{"formula": "cubic Li8Al3Si5", "sg": "P-43m, no. 215", "xc": "DFT-PBE", "total magnetic moment per atom [Bohr magnetons per atom]": 0.00}
{"formula": "B3 aluminum phosphide", "case": "+2.4% uniaxial deformation along [001]", "xc": "GFN1-xTB (tight binding)", "strain energy [meV atom⁻¹]": 2.646, "applied uniaxial stress (σ > 0 for tension) [GPa]": 1.666}